formula; space group; system; theory; remark; result
Ti2Ir2Co2ZnGa; P-4m2; W replacing Ti (W_Ti) (site 2 of 2), substitution level 1/8; PBEsol+DMFT; -; "largest lasting magnetic moment of any d shell in the paramagnetic regime 0.679 μ_B; largest instantaneous d-shell magnetic moment 1.562 μ_B"
Ba6Rh2As; C2/m; -; r2SCAN+rVV10; -; "net magnetization 0.013 T; spin polarisation P(E_F) 16 %"
VP2O6F2; P-3; -; r2SCAN+SOC; -; "DOS near E_F (about ±0.4 eV) 0.224 states/eV per atom; largest local spin magnetic moment μ_spin 1.065 μ_B; largest single-atom μ_orb (magnitude) 0.045 μ_B"
Pd4PtAu4; I4/mmm; -; r²SCAN; -; "Pd 4d projected DOS at the Fermi level (states/eV per Pd atom) 0.65; Pt 5d projected DOS at the Fermi level (states/eV per Pt atom) 1.00; Au 5d projected DOS at the Fermi level (states/eV per Au atom) 0.11"
Al6AsSb5; C2; (100) surface plane, thickness t = 12.9 Å; HSE12; -; surface ionization energy 5.48 eV
Ce3Ni2B2N3; I4/mmm; -; r²SCAN; -; ΔH_f -1.23 eV/atom
ZrRhGe; P-62m; -; r²SCAN; -; "interband part of Im ε(ω) at a photon energy of 3 eV 18; interband part of Im ε(ω) at a photon energy of 5 eV 9.7"
RbNaRu2O8; P2/c; 99Ru Mössbauer spectrum; r²SCAN; -; "Ru IS vs. Ru metal 0.77 mm/s; Ru quadrupole coupling constant -0.85 mm/s; ruthenium electric field gradient (V_zz) -10.9 ×10²¹ V/m²; η of the EFG at Ru 0.42"
a-Sc0.9Ta0.1O1.6/4H-SiC; -; -; r²SCAN; a learned potential made the glass; "insulator mass density ρ 4.16 g cm⁻³; relative permittivity of the insulating film at optical frequencies 4.10"
Cu4Al3GaGe4; I4mm; -; HSE06; -; lowest optical-branch frequency at the BZ center (negative for an imaginary mode) 58.37 1/cm
SrAu2O4; I41/a; H in an interstitial position (H_i), host decomposition products as atomic reservoirs; r2SCAN with HSE06 band edges; -; formation energy with the Fermi level at midgap 1.46 eV
MnAs4S7; C2/m; -; r2SCAN+rVV10; -; bulk modulus B 36 GPa
Ca2Sn2Se5; Cmc21; -; r2SCAN+rVV10; -; "electron effective mass m_e* along the a direction 0.16 m₀; effective mass of electrons along the crystallographic c axis 0.21 m₀; m_e* along b 0.27 m₀"
Y3Ge4 (001) on SrF2 (111); -; -; r2SCAN+rVV10; this method failed a lab check: work of separation; W_sep 0.753 J m-2
MgZnGeSe3S; P1; -; PBEsol; -; bulk modulus B 38 GPa
LaMg4Zn2; Cmmm; -; r²SCAN; -; "volume-normalized absorption cross section of a small nanosphere in water (400–700 nm) 16 μm²/μm³; volume-normalized absorption cross section of a small nanosphere in water (700–1350 nm) 4.5 μm²/μm³"